| Compound | Space group | Case | Theory | Result |
|---|---|---|---|---|
| AlZnSbO | P4/nmm | - | HSE06 hybrid DFT | theoretical band gap 0.00 eV |
| Ba6Pd2Zn | P-31m | - | r2SCAN meta-GGA | nearest neighbours (Ba–Pd) 3.18 Å; nearest neighbours (Ba–Zn) 3.45 Å |
| In2HfS3 | P21/m, no. 11 | - | r2SCAN+rVV10 | interband ε2 (3 eV) 11; interband ε2 (5 eV) 8.1 |
| MnCu7 | Fm-3m | (100) surface, ending in MnCu3 over 4 Cu | r2SCAN meta-GGA | work function 4.20 eV |